| formula | symmetry | functional | result |
|---|---|---|---|
| Cs2MgZnP2 | Ibam | r2SCAN+rVV10 | density-of-states mass md* for holes 2.9 m₀; Nv at 300 K 1.2e+20 cm^-3; valence-band separation Ev1 − Ev2 0.00 eV |
| Sn2SeS3 | Pmn21 | r2SCAN+rVV10 | density-of-states mass md* for holes 2.0 m₀; Nv at 300 K 7e+19 cm^-3; valence-band separation Ev1 − Ev2 0.03 eV |
| RhS2O6F2 | P-1 | r2SCAN+rVV10 | density-of-states mass md* for holes 7.8 m₀; Nv at 300 K 5.4e+20 cm^-3; spacing between the uppermost valence band and the next one of like spin 0.17 eV |
| Bi4Se3S3 | Pmc21 | r2SCAN+rVV10 | density-of-states mass md* for holes 1.5 m₀; Nv at 300 K 4.8e+19 cm^-3; valence-band separation Ev1 − Ev2 0.07 eV |
| AgRhCl4 | C2/m | r2SCAN+rVV10 | density-of-states mass md* for holes 2.6 m₀; Nv at 300 K 1.1e+20 cm^-3; valence-band separation Ev1 − Ev2 0.66 eV |
| MnICl | P21/c | r2SCAN+U+rVV10 | density-of-states mass md* for holes 4.9 m₀; Nv at 300 K 2.7e+20 cm^-3; spacing between the uppermost valence band and the next one of like spin 0.00 eV |
| C8H6CdCl2N4 | Cmcm | r2SCAN+rVV10 | density-of-states mass md* for holes 5.8 m₀; Nv at 300 K 3.5e+20 cm^-3; valence-band separation Ev1 − Ev2 0.03 eV |